Simulation summary

ZrIn2Si (No. 139) by r2SCAN => conventional cell volume 161.4 Å³, number of atoms in the cell 8
BaTm2O4 (No. 62) by r2SCAN => conventional cell volume 417.2 Å³, number of atoms in the cell 28, volume per atom 14.90 Å³
Ge3NO4F3 (R3) by optPBE-vdW => conventional cell volume (hexagonal axes) 568.3 Å³, number of atoms in the cell 33
C12H10N2S6 (No. 2) by r²SCAN+rVV10 => conventional cell volume (Z = 2) 760.8 Å³
BaNbO2N (No. 26) by r²SCAN+rVV10 => conventional cell volume 142.1 Å³, number of atoms in the cell 10
GaB3N2Sb2 (No. 156) by PET-OMAD-S (machine-learned potential) => conventional cell volume (Z = 1) 105.9 Å³
potassium tetrafluoroindate (No. 140) by SevenNet-0 (machine-learned potential) (remark: doubtful) => conventional cell volume 353.5 Å³, number of formula units Z 4
La6PtAg5 (Cmmm) by r2SCAN => conventional cell volume 649.2 Å³, number of formula units Z 2
RbBaNi2H6 (No. 225) by r2SCAN => conventional cell volume (Z = 4) 447.2 Å³, volume per atom 11.18 Å³
LiFe5O8 (F-43m) by r²SCAN+U => conventional cell volume (56 atoms) 592.5 Å³
LaRh (No. 11) by r²SCAN+SOC => conventional cell volume (Z = 2) 94.45 Å³
Na2ZnSnO4 (C2/m) by PBEsol => conventional cell volume (16 atoms) 182.9 Å³
Ta5Mn4Fe (No. 123) by PBEsol => conventional cell volume 138.4 Å³, number of formula units Z 1
BaCaTi2O6 (Pmm2) by rigid-ion Morse (force field) (remark: doubtful) => conventional cell volume 121.1 Å³, number of atoms in the cell 10, volume per atom 12.11 Å³
Na2AgAs (No. 63) by r2SCAN => conventional cell volume 363.2 Å³, number of atoms in the cell 16
sodium chloride (No. 12) by r2SCAN => conventional cell volume (40 atoms) 1258 Å³, volume per atom 31.44 Å³
Sb2Te5 (R-3m) by vdW-DF-cx => conventional cell volume (hexagonal axes, 21 atoms) 639.7 Å³
BaSrCd4N4 (No. 12) by HSEsol => conventional cell volume 331.8 Å³, number of formula units Z 2
GeSiCSn (No. 25) by r²SCAN+D3(BJ) => conventional cell volume 145.4 Å³, number of atoms in the cell 8, volume per atom 18.17 Å³
ScHf3Zr2N6 (C2/m) by r2SCAN => conventional cell volume 281.3 Å³, number of atoms in the cell 24
Cd2SeO (No. 8) by PBEsol => conventional cell volume 328.8 Å³, number of atoms in the cell 16, volume per atom 20.55 Å³
anti-Ruddlesden-Popper Sr4Sb2O by r2SCAN => conventional cell volume (14 atoms) 429.0 Å³
Ru (Fm-3m) by PBE => conventional cell volume 55.90 Å³, number of atoms in the cell 4
Li2MgPbSe3S (P1) by TPSS => conventional cell volume 208.3 Å³, number of formula units Z 1